Calculated properties

At the DFT-r2SCAN level, Mn₂CoIr [I-4m2] shows a R at λ = 450 nm of 59 %, a R at λ = 550 nm of 54 %, a R at λ = 633 nm of 57 % and a R at λ = 650 nm of 59 %.
At the r2SCAN+rVV10 level, C13H9I4N [P-1] shows a main component V_zz of the EFG tensor at N of -2.38 ×10²¹ V/m², a N-site field-gradient asymmetry parameter of 0.22, a magnitude of C_Q(N) of 1.18 MHz and a highest pure quadrupole resonance frequency of nitrogen of 0.947 MHz.
At the r2SCAN+rVV10 level, scandium thiophosphate [P2₁/c] shows an elastic constant C46 of -7.4 GPa.
At the r2SCAN+U, quasi-harmonic to first order level, inverse spinel nickel ferrite [Imma] shows an average linear thermal expansion coefficient at 300 K (r2SCAN+U) of 5.9 ×10⁻⁶ K⁻¹, a mean α_L (r²SCAN+U, 300–1000 K) of 7.4 ×10⁻⁶ K⁻¹, a mode-averaged Gruneisen parameter ⟨γ⟩ at T = 300 K calculated with r²SCAN+U of 1.12 and a r2SCAN+U thermal pressure coefficient at 300 K of 3.39 MPa/K. When NiFe2O4 (Fd-3m) is measured, the Grüneisen parameter is 1.24. When NiFe2O4 (spinel, Fd-3m) is measured, the linear thermal expansion coefficient is 10.8 10⁻⁶/K (mean value).
At the r2SCAN shifted to the HSE06 gap level, CsCrTeO₆ [P312] shows a static index of refraction (electronic only) of 1.97, an optical permittivity ε_opt of 3.89, an index of refraction at 589 nm of 2.07, a double refraction at long wavelengths of 0.126, a birefringence at a wavelength of 589 nm of 0.176 and a photon energy at which the direct absorption coefficient reaches 1 μm⁻¹ of 2.73 eV.
According to r2SCAN with HSE06 band edges, Sb_Sn in inverse spinel zinc orthostannate [Imma] (growth conditions giving the lowest defect formation energy) has a formation energy (charge +1, Fermi level at VBM) of -2.41 eV.
According to DFT-PBEsol, perovskite KZnF3 [Pm-3m] (+3% biaxial strain in the (001) plane) has a lowest zone-centre optic mode frequency (negative when imaginary) of 101.0 1/cm.
At the r2SCAN + spin-orbit coupling level, p-type conduction in V₂MoO₈ [C2/m] (remark: The undoped crystal's own electrons and holes change the coefficient by 10 μV/K or more up to 10²⁰ per cm³ at 300 K, up to 10²¹ at 600 K and up to 10²¹ at 900 K, and the second set's often at heavier doping and lower temperature too. Those values, of which some even have their sign reversed, hang on the gap, and on giving electrons and holes the same relaxation time. r2SCAN usually makes a gap too narrow) shows a peak relaxation-time-normalized power factor at 300 K of 17 ×10¹⁰ W/(m K² s), a peak relaxation-time-normalized power factor at 600 K of 35 ×10¹⁰ W/(m K² s) and a peak relaxation-time-normalized power factor at 900 K of 34 ×10¹⁰ W/(m K² s).
According to DFT-r2SCAN, Zn₂Sc₂O₅ [R3m] has a r2SCAN-calculated ε_inf of 4.10.
At the DFT-r2SCAN level, the (0001) face of LaPtAl [P-6m2] shows a surface energy of 1.08 J/m².
At the HSE06 + spin-orbit coupling level, electrons in costibite CoSbS [Pmn21] shows a peak relaxation-time-normalized power factor at 300 K of 14 ×10¹⁰ W/(m K² s), a peak relaxation-time-normalized power factor at 600 K of 51 ×10¹⁰ W/(m K² s) and a peak relaxation-time-normalized power factor at 900 K of 92 ×10¹⁰ W/(m K² s).
According to DFT-r2SCAN, Sc₃Au₄Al₇ [C2/m] has a hyperbolic bandwidth of 0.00 eV and an average interband contribution to Im(ε) in the 800–2500 nm range of 43.